Simulation summary

Crystal; Space group; Functional; Result
Ga3AsSb2; P3m1; LDA; "unit-cell volume (6 atoms) 155.2 Å³; volume per atom 25.86 Å³"
Cl6 Pb1 Si1; Fm-3m; r²SCAN; "unit-cell volume 1047 Å³; number of atoms in the cell 32"
Ge1 La1 N1 O2; Imma; GGA-PBEsol; "unit-cell volume 229.8 Å³; number of formula units Z 4; volume per atom 11.49 Å³"
Ge3 Ni2 Pd1 Pt1 Si1; Pm; r²SCAN; "unit-cell volume (8 atoms) 116.0 Å³; volume per atom 14.51 Å³"
C1 N1 Sc2; R-3m; r²SCAN; unit-cell volume (hexagonal axes, Z = 3) 146.0 Å³
ZrTi4N5; I4/m; GGA-PBEsol; "unit-cell volume 197.0 Å³; number of formula units Z 2; volume per atom 9.850 Å³"
stannite Cu2HgSnSe4; I-42m; r²SCAN; "unit-cell volume 394.9 Å³; number of formula units Z 2"
antifluorite Mg2Sn; -; GGA-PBE; "unit-cell volume 315.9 Å³; number of atoms in the cell 12"
half-Heusler TiCoSb; F-43m; vdW-DF3-opt2; "unit-cell volume 200.4 Å³; number of formula units Z 4"
Ag1 Ta1 Ti1 W1; P4mm; r²SCAN; "unit-cell volume 67.67 Å³; number of atoms in the cell 4"
Co5 Pt4; I4/mmm; GGA-PBEsol; "unit-cell volume 228.0 Å³; number of formula units Z 2; volume per atom 12.67 Å³"
Co3 Cu3 Sn2; R3m; LDA; unit-cell volume (hexagonal axes, 24 atoms) 333.4 Å³